{"formula": "Al3C3Nb4Sc2", "sg": "C2/c", "xc": "r2SCAN", "mean Bader charge on scandium atoms [e]": 1.61, "mean Bader charge on niobium atoms [e]": 1.05, "mean Bader charge on aluminum atoms [e]": -0.56, "mean Bader charge on carbon atoms [e]": -1.91}
{"formula": "Sr3GeO", "sg": "Pnma", "xc": "r2SCAN+rVV10", "avg. Bader vol. (Sr) [Å3]": 20.2, "avg. Bader vol. (Ge) [Å3]": 50.1, "avg. Bader vol. (O) [Å3]": 16.4}
{"formula": "K3MoO7P", "sg": "C2/m", "xc": "r2SCAN", "K/G": 1.94, "longitudinal acoustic velocity [km/s]": 4.52, "vt [km/s]": 2.50, "average elastic wave velocity vm [km/s]": 2.79, "θD [K]": 334, "minimum lattice thermal conductivity κ_min [W/mK]": 0.86}
{"formula": "a-(Hf0.9Zr0.1)O2", "xc": "r2SCAN+rVV10", "remark": "a learned potential made the glass", "harmonic lattice specific heat CV at 500 K [kJ/(kg K)]": 0.331, "harmonic lattice specific heat CV at 600 K [kJ/(kg K)]": 0.342}
{"formula": "ordered Ga0.4Al0.6P", "sg": "R3m", "xc": "LDA", "CBM effective mass [m_0]": 0.34}
{"formula": "Ag2SnSe2S", "sg": "Cmc21", "case": "N on Se's site", "xc": "r2SCAN+rVV10 with HSE06 band edges", "remark": "further charges may be stable", "unpaired electron count at charge 0": 1, "unpaired electron count at charge -1": 0.00}
{"formula": "BaBiLi", "sg": "P-6m2", "xc": "AM05", "remark": "without LO-TO splitting", "top zone-centre optical mode [1/cm]": 330}
{"formula": "MnPt4Al3", "sg": "R-3m", "xc": "r2SCAN", "density of states at the Fermi energy including spin-orbit interaction [per eV per atom]": 0.30, "cohesive energy Ec including the spin-orbit interaction [eV per atom]": 5.23}
{"formula": "Ba4Bi3KO", "sg": "Fmmm", "xc": "HSE06", "theoretical largest energy gap near the Fermi level [eV]": 1.322, "theoretical E_LUMO − E_HOMO [eV]": 1.322}
{"formula": "GaHo3O6", "sg": "Cmc2_1", "case": "(010) slab, 2 O termination above O", "xc": "r2SCAN", "outward relaxation of surface O atoms relative to the slab center [Å]": -0.42}
{"formula": "Cs2F4Sr", "sg": "I4/mmm", "xc": "PBEsol", "theoretical Eg (direct) [eV]": 5.782}
{"formula": "C4H16Mn2N2O14P2", "sg": "P2_1/c", "xc": "r2SCAN+U+rVV10", "C 2p electron count per atom (filled states)": 2.2, "carbon 2p band centre (filled states only, valence band top at zero) [eV]": -6.62, "P 3p electron count per atom (filled states)": 1.1, "phosphorus 3p band centre (filled states only, valence band top at zero) [eV]": -6.16, "O 2p electron count per atom (filled states)": 5.0, "oxygen 2p band centre (filled states only, valence band top at zero) [eV]": -4.40}